When the indium gallium thallium antimonide In2Ga3TlSb6 [Pmm2, #25] is calculated with PET-OMat-S (machine-learned potential), the cell volume is 403.4 Å³ and the number of formula units Z is 1.
When Cu2InGaSe4 [I-4] is calculated with PET-MAD-S 1.6 (machine-learned potential), the volume of the conventional unit cell is 371.4 Å³ and the number of formula units Z is 2.